Calculations on orthorhombic Ca₃Ag₂Al₉ (Immm, orthorhombic) with r2SCAN yield a perceptual lightness L* of 83, a CIELAB a* of 2, a CIELAB yellow-blue coordinate b* of -2 and a C* (CIELAB color) of 3.